Computed values

We ran r2SCAN with spin–orbit coupling on V<sub>3</sub>WFe<sub>2</sub> [P4/mmm] and found that its total spin magnetisation (μ₀M_spin) is 0.23 T.

When MnNi12Si3 [P4/mmm] is calculated with r2SCAN with spin–orbit coupling, the total spin magnetisation (μ₀M_spin) is 0.48 T.

When Co<sub>5</sub>Ni<sub>2</sub>Ga [Amm2] is calculated with r2SCAN with spin–orbit coupling, the total spin magnetisation (μ₀M_spin) is 1.29 T.

When Fe<sub>2</sub>Ni<sub>7</sub> [P-31m] is calculated with r2SCAN with spin–orbit coupling, the total spin magnetisation (μ₀M_spin) is 1.28 T.

We ran r2SCAN with spin–orbit coupling on Y2Co5Ni5 [Pmmm] and found that its total spin magnetisation (μ₀M_spin) is 0.73 T.

We ran r2SCAN with spin–orbit coupling on RbBaMnS<sub>4</sub> [P2<sub>1</sub>/m] and found that its total spin magnetisation (μ₀M_spin) is 0.12 T.

When YCoNiGe<sub>2</sub> [I-4m2] is calculated with r2SCAN with spin–orbit coupling, the total spin magnetisation (μ₀M_spin) is 0.21 T.

When HfZrMnRu [P4mm] is calculated with r2SCAN with spin–orbit coupling, the total spin magnetisation (μ₀M_spin) is 0.32 T.

We ran r2SCAN with spin–orbit coupling on Co3Pd [I4/mmm] and found that its total spin magnetisation (μ₀M_spin) is 1.49 T.

We ran r2SCAN with spin–orbit coupling on Ni<sub>4</sub>As<sub>3</sub>SeS<sub>4</sub> [R3] and found that its total spin magnetisation (μ₀M_spin) is 0.06 T.

We ran r2SCAN with spin–orbit coupling on HfTa2Co9 [R-3m] and found that its total spin magnetisation (μ₀M_spin) is 1.01 T.

We ran r2SCAN with spin–orbit coupling on Ti<sub>4</sub>V<sub>9</sub> [R-3m] and found that its total spin magnetisation (μ₀M_spin) is 0.17 T.

When CaMg<sub>2</sub>VF<sub>8</sub> [Cmmm] is calculated with r2SCAN with spin–orbit coupling, the total spin magnetisation (μ₀M_spin) is 0.23 T.

When CrPt<sub>2</sub>Au [P4/mmm] is calculated with r2SCAN with spin–orbit coupling, the total spin magnetisation (μ₀M_spin) is 0.64 T.

We ran r2SCAN with spin–orbit coupling on V<sub>2</sub>CrNiIr<sub>2</sub>Al<sub>2</sub> [P-4m2] and found that its total spin magnetisation (μ₀M_spin) is 0.11 T.

When CrZn<sub>4</sub> [I4/m] is calculated with r2SCAN with spin–orbit coupling, the total spin magnetisation (μ₀M_spin) is 0.61 T.